DFT (PBEsol) gives RbKBr₂F₂ [Cmcm, #63] a mean electronic relative permittivity of 2.853 and a long-wavelength refractive index (mean over directions) of 1.689.